Simulation summary

## YAgCr2O8 (I-4)
r2SCAN results
remark: signs depend on the cell's orientation
r51 Pockels coefficient: 3.08 pm/V
r13 Pockels coefficient: 1.54 pm/V
r63 Pockels coefficient: 0.75 pm/V
r41 Pockels coefficient: 0.04 pm/V